Simulation summary

Compound, Symmetry, Case, Method, Result
orthorhombic Al3RhRu3Nb, Amm2, -, OFR2, volume per atom 13.8 Å³ per atom
rhombohedral Ni3IrLu2, R-3m, same cell size and shape as Sc2IrNi3, DFT-PBEsol, frequency of the lowest Γ-point optical mode (negative values denote imaginary frequencies) 99.51 cm-1